{"formula": "Ag", "sg": "Fm-3m", "xc": "r²SCAN", "electronic part of the specific heat [J/(mol K)]": 0.2}
{"formula": "SrNi2P2", "sg": "I4/mmm", "xc": "r²SCAN", "electronic part of the specific heat [J/(mol K)]": 2.0}